formula  symmetry  theory  mean-field transition temperature T_MF [K]  Curie–Weiss temperature [K]  bandwidth of the spin-wave dispersion [meV]
Y12Co6Zn  Im-3  r2SCAN meta-GGA  379  379  314